Laboratory data

compound	heat of fusion (measured) [eV/atom]
I	0.07913
Cl (solid)	0.033
I	0.08109
I (orthorhombic)	0.082